compound & symmetry & case & method & remark & result \\
\hline
R-3m CaCN2(01-12) on Pnma CaSc2O4(001) & - & - & r2SCAN+rVV10 with HSE06 band edges & - & band offset VBM(CaCN2) − VBM(CaSc2O4) 0.432 eV; band offset CBM(CaCN2) − CBM(CaSc2O4) 0.0901 eV \\
hexagonal lanthanum oxide & - & native oxygen interstitial adjacent to germanium incorporated on the lanthanum sublattice & HSE06 & some electrons of Ge_La–O_i(-5) may be the host's own; the host may rearrange around Ge_La–O_i(-5) & binding energy of the complex ((Ge_La-O_i)′′′′′ formed from Ge_La′′′ + O_i′′, energy cost of separating the pair) -0.12 eV \\
TiV2Cr(100) & Immm & - & r²SCAN & - & E_vac − E_F 3.71 eV \\
CaAgGa3 & I4mm & - & PET-OMat-S (machine-learned potential) & - & VRH shear modulus G 18.33 GPa; VRH-averaged elastic modulus E 49.29 GPa; C11 61.30 GPa; C12 38.60 GPa; C13 51.78 GPa; C33 95.12 GPa \\